At the r²SCAN level, rhombohedral Ca3Ni6IrB2 [R-3m] shows a heat of formation of -0.38 eV per atom.

According to r²SCAN, hexagonal Ti4C2AsTe [P-6m2] has a reflectance trough wavelength of 430 nm and a R at the reflectance dip of 39 %.

According to r2SCAN+rVV10, Ca11AlSb9 [Iba2] has a number of electrons in occupied 3p states per Al atom of 2.2, a number of electrons in occupied 5s states per Sb atom of 1.7, a DOS-weighted average of E − E_VBM over occupied Sb 5s states of -8.72 eV, a number of electrons in occupied 5p states per Sb atom of 4.7 and a DOS-weighted average of E − E_VBM over occupied Sb 5p states of -1.81 eV.

At the r2SCAN shifted to the HSE06 gap level, orthorhombic SrWON2 [Pmc2_1] shows a calculated absorption onset energy minus bandgap of 1.01 eV, a photon energy at which the direct absorption coefficient reaches 10 μm⁻¹ of 2.54 eV, an optical absorption coefficient for vertical transitions at a wavelength of 589 nm of 0.32 per μm and an ideal solar conversion efficiency of a 0.5 micron thick PV cell without phonon-assisted absorption of 9.2 %.

At the HSE06 level, the complex formed by a C substitutional on N and Si on the N site in β-silicon nitride shows a net spin moment at charge 0 of 0 μB and a net spin moment at charge -2 of 0 μB.

According to r2SCAN+rVV10, orthorhombic Rb3BrF2 [Immm] has a hole effective mass along the a axis of 0.84 mₑ and an effective hole mass parallel to b of 6.6 mₑ.

At the r²SCAN level, trigonal SrSbTeO6 [P-31c] shows an electron effective mass for density of states calculations of 1.4 mₑ, a 300 K effective density of conduction-band states NC of 4e+19 per cm³, an E(next same-spin CB) − E(lowest CB) of 0.00 eV, an effective mass of holes of 5.1 mₑ, a valence-band density-of-states effective mass of 11 mₑ and a valence-band effective DOS at 300 K of 8.6e+20 per cm³.

According to HSE06, Ni on V's site in Ag2VO2(AsO4) [P-1] has a (1-/2-) CTL above the VBM of 1.59 eV, a (1-/2-) CTL below the CBM of 1.32 eV, a (2-/3-) CTL above the VBM of 1.65 eV and a (2-/3-) CTL below the CBM of 1.26 eV.